First-principles data

Compound; Symmetry; Case; Theory; Lowest zone-center optical phonon frequency (negative if imaginary) [cm^-1]
As1 Pb1 Ti2 Zr2; I4mm; keeping the Zr2Ti2PbSb lattice; r2SCAN; 81.46
silicon carbide; C2/m; uniaxial strain ∥ [100]: -2.4%; r2SCAN; 226.0
BaNb2O6; C2/m; -2.4% uniaxial strain along [001], other dimensions held; SevenNet-l3i5 (machine-learned potential); 76.59
MgHg4O5; I4/m; -; r2SCAN; 52.93